1. Au5Lu3 in #189: GGA-PBEsol bulk modulus 113 GPa
2. BiMg2O6P in #62, Ho_Bi, at the defect's most favorable μ limit: r2SCAN with HSE06 band edges defect formation energy with EF halfway between the VBM and CBM 1.39 eV